Simulation summary

Formula & Space group & Method & Result \\
\hline
Mo$_2$S$_3$Se & P2$_1$/m, monoclinic & PBE+D3(BJ) & unit-cell volume 214.8 Å³; number of formula units Z 2; volume per atom 17.90 Å³ \\
CaZrAs$_2$ & R$\bar{3}$m, rhombohedral & r²SCAN & unit-cell volume (hexagonal axes) 277.0 Å³; number of atoms in the cell 12 \\
wolframite-type gallium tantalate & - & r²SCAN & volume of the conventional unit cell (Z = 2) 127.6 Å³ \\
Ni6SnSe2 & I4mm & PBEsol & conventional cell volume 244.9 Å³; number of atoms in the cell 18 \\
Sc$_3$HfAl$_8$ & P3m1, trigonal & r²SCAN & unit cell volume 212.5 Å³; number of formula units Z 1 \\
Ti$_4$NbPd$_3$ & P4/mmm, tetragonal & r²SCAN & cell volume V 128.9 Å³; number of atoms in the cell 8 \\
PdPt$_2$I$_6$ & P$\bar{1}$, triclinic & r2SCAN+rVV10 & unit cell volume (Z = 1) 294.4 Å³; volume per atom 32.71 Å³ \\
InPS$_4$ & I$\bar{4}$, tetragonal & r²SCAN & volume of the conventional unit cell (12 atoms) 299.5 Å³ \\
B2 CoAl & Pm-3m & PBE & unit cell volume (Z = 1) 23.32 Å³ \\
ordered Ga$_{0.4}$Al$_{0.6}$P$_{0.8}$As$_{0.2}$ & Imm2, orthorhombic & r²SCAN & cell volume 417.7 Å³; number of atoms in the cell 20 \\
Zr$_3$V$_2$Ge$_3$ & P6$_3$/mcm, hexagonal & PBE & unit cell volume (16 atoms) 277.8 Å³ \\
Hf3ZnO & Cmcm & r2SCAN+rVV10 & conventional cell volume 320.2 Å³; number of formula units Z 4 \\
InTiIrO$_5$ & Pna2$_1$, orthorhombic & r2SCAN+U & volume of the conventional unit cell (Z = 4) 345.9 Å³; volume per atom 10.81 Å³ \\
CaAuAs & P-6m2 & PBEsol & unit cell volume (3 atoms) 66.62 Å³; volume per atom 22.21 Å³ \\
K2Bi2Co2O7 & C2/m & PBE+U & conventional cell volume (26 atoms) 513.2 Å³ \\
KTiO2 & R-3m & r²SCAN & unit cell volume (hexagonal axes) 151.0 Å³; number of atoms in the cell 12; volume per atom 12.58 Å³ \\
potassium monophosphide (KP) & P2$_1$2$_1$2$_1$, orthorhombic & r²SCAN & unit-cell volume 446.5 Å³; number of formula units Z 8 \\
zinc germanium arsenide (ZnGeAs$_2$) & R3m, rhombohedral & PET-OMAD-S (machine-learned potential) & unit cell volume (hexagonal axes, 12 atoms) 271.5 Å³; volume per atom 22.63 Å³ \\
Dy$_5$B$_2$C$_5$ & P4/ncc, tetragonal & r²SCAN & volume of the unit cell 709.9 Å³; number of formula units Z 4 \\
HfPtS$_2$Se$_2$ & Pm, monoclinic & optB88-vdW & cell volume (Z = 1) 132.8 Å³; volume per atom 22.12 Å³ \\
ZrPI & R$\bar{3}$m, rhombohedral & rev-vdW-DF2 & unit cell volume (hexagonal axes, 18 atoms) 497.0 Å³ \\
tetrafluoroethylene (C$_2$F$_4$) & P2$_1$/c, monoclinic & HSE06+D3 & unit cell volume (12 atoms) 154.7 Å³ \\
Sr$_2$AuAs & R$\bar{3}$m, rhombohedral & r²SCAN & unit cell volume (hexagonal axes) 390.4 Å³; number of atoms in the cell 12 \\
Sn$_4$SbAs$_2$ & P1, triclinic & PBEsol & volume of the conventional unit cell (14 atoms) 412.1 Å³ \\
LaCuBiSb & P4/nmm & r²SCAN & cell volume V (8 atoms) 207.8 Å³ \\
CdNiSe$_2$ & R3m, rhombohedral & PET-OMat-S (machine-learned potential) & unit cell volume (hexagonal axes, Z = 3) 285.1 Å³ \\
MnFe$_{15}$ & Pm$\bar{3}$m, cubic & PBEsol & unit cell volume 175.4 Å³; number of formula units Z 1; volume per atom 10.96 Å³ \\
yttrium tantalate (YTaO$_4$) & P$\bar{4}$m2, tetragonal & PBE & unit cell volume 70.09 Å³; number of formula units Z 1 \\
Nb$_4$Rh$_3$B$_6$ & Cc, monoclinic & r²SCAN & unit cell volume 578.8 Å³; number of formula units Z 4; volume per atom 11.13 Å³ \\
BaAg$_2$AlSe$_4$ & I222, orthorhombic & PET-OMat-S (machine-learned potential) & unit cell volume (Z = 2) 427.0 Å³; volume per atom 26.69 Å³ \\
K2ScH5 & P4/mmm & HSE06 & unit cell volume 157.8 Å³; number of atoms in the cell 8 \\
Ag2CdZrSe2Te2 & Fmm2 & PBEsol & unit-cell volume (Z = 4) 947.0 Å³ \\